Compound; Space group; Case; Theory; Result
Eu2FeSbO7; Imma; 151Eu Mössbauer spectrum; r2SCAN; average Mössbauer isomer shift (IS) referenced to EuF3 0.1 mm/s
AuPdV; Pmmm; +2% [001] uniaxial strain, lateral dimensions fixed; r2SCAN; "electronic density of states near the Fermi level (within about 0.2 eV) 0.723 states/eV per atom; E_strained − E_unstrained 5.321 meV atom⁻¹; applied uniaxial stress (σ > 0 for tension) 5.600 GPa"
Sn3Pb2BaSe6; C2/m; -; r2SCAN+rVV10; "energy above the convex hull 61 meV atom⁻¹; cohesive energy (E_coh) 3.73 eV atom⁻¹; mass density 6.51 g/cm^3; formation energy with SOC -0.773 eV atom⁻¹"
Ba8GeN2; C2/m; -; r2SCAN+rVV10; "Fermi-level DOS projected onto Ba 5d orbitals (per eV per Ba atom) 0.33; Fermi-level DOS projected onto Ge 4s orbitals (per eV per Ge atom) 0.012; Fermi-level DOS projected onto Ge 4p orbitals (per eV per Ge atom) 0.33; Fermi-level DOS projected onto N 2p orbitals (per eV per N atom) 0.070"